Simulation summary

Compound  Space group  System  Theory  Result
Gd2Hf2O7  C2/m, monoclinic  -  r2SCAN meta-GGA  bulk modulus B 112 GPa
CsNaSb  I4/mmm  -  r²SCAN+rVV10  electron effective mass mn* (density of states) 0.44 m_0; CB effective density of states at room temperature 7.2e+18 cm⁻³; gap to the next-higher conduction band 0.68 eV; hole effective mass 0.79 m_0; hole density-of-states effective mass 1.6 m_0; Nv at room temperature 5.1e+19 cm⁻³
Pt3InC  Pm-3m, cubic  -  WC  E_form 0.22 eV atom⁻¹
Ag2HgGeS4  I-42m, tetragonal  substitutional fluorine impurity at the sulfur site (FS), in the growth limit that most favours this defect  r²SCAN with HSE06 band edges  energy of defect formation with the Fermi level at the gap centre 0.42 eV
K3USn2S6  C2/m, monoclinic  -  r²SCAN+rVV10 shifted to the HSE06 gap  index of refraction at 589 nm for light polarized perpendicular to the ab-plane 2.46; index of refraction at 589 nm along a principal axis tilted 31° from a 3.17; index of refraction at 31° to the b-axis for a wavelength of 589 nm 3.22
TlAtO3  R3m  -  HSE06 hybrid DFT  computed energy gap 2.46 eV
ScZrF6  Fm-3m, cubic  -  r2SCAN meta-GGA  magnon band width 210 meV
Sr2CdRuO6  C2/m, monoclinic  -  r2SCAN meta-GGA  electric field gradient Vzz at Sr -4.46 ×10²¹ V/m²; Sr-site field-gradient asymmetry parameter 0.66; Sr quadrupolar coupling magnitude 32.9 MHz; position of the highest-frequency peak in the strontium NQR spectrum 5.29 MHz; electric field gradient Vzz at Cd -2.52 ×10²¹ V/m²; Cd-site field-gradient asymmetry parameter 0.09
R-3c Cr2O3(0001) on R-3 BaSnF6(11-20)  -  -  r²SCAN+rVV10 with HSE06 band edges  valence band lineup (Cr2O3 measured from BaSnF6) 5.40 eV; conduction band lineup (Cr2O3 measured from BaSnF6) 2.19 eV
Co2In2O7  I4_1/amd, tetragonal  -  r²SCAN+U  E_form -1.36 eV atom⁻¹
Ag2AuF  P4/mmm  -  HSE06 hybrid DFT  computed Eg (with SOC) 0.00 eV
Ti2InN  P6_3/mmc, hexagonal  (10-10) facet, thickness t = 5.3 Å  r2SCAN meta-GGA  electronic DOS in a window of about ±0.2 eV centered on the Fermi energy 0.810 states/eV per atom
MgZnNi3O8  R3m, rhombohedral  -  r²SCAN+U  average volume per atom 10.3 A^3/atom
ZrP2Se6  R3  -  HSE06 hybrid DFT  computed energy gap 2.26 eV
La3Rh4Ga2Si2  Immm, orthorhombic  -  r2SCAN meta-GGA  density of states at the Fermi level 0.59 per eV per atom
SiO2(100) (P4_12_12) on top of tetragonal ZnP2(001), lattice match 2  -  -  r²SCAN+rVV10  minimum interfacial distance 1.85 Å